DFT results

Crystal  Symmetry  Theory  Result
TiNiIr  P63/mmc  PBEsol + SOC  intrinsic resistivity at 300 K 25 uOhm cm
BaAgBi  P63/mmc  r2SCAN+rVV10  shear modulus μ 26.2 GPa; Young's modulus E 64.7 GPa; Poisson coefficient 0.23; density ρ 7.69 g/cm^3; bulk modulus under hydrostatic loading 37.8 GPa; universal anisotropic index 0.39
CsAuBr2  R-3m  r2SCAN+rVV10  ΔEf -1.0 eV per atom
hafnium zirconium titanium oxide (HfZr2TiO)  P4/mmm, No. 123  r2SCAN  imaginary part of the interband dielectric function at 0.5 eV 48; imaginary part of the interband dielectric function at 0.75 eV 26; imaginary part of the interband dielectric function at 1 eV 24; imaginary part of the interband dielectric function at 1.25 eV 31; imaginary part of the interband dielectric function at 1.5 eV 30; imaginary part of the interband dielectric function at 2 eV 27